Simulation summary

Zr4TaC4 (I4/m, tetragonal) by r2SCAN -> Bader volume averaged over Zr sites 12.7 Å3, Bader volume averaged over Ta sites 18.6 Å3, Bader volume averaged over C sites 14.2 Å3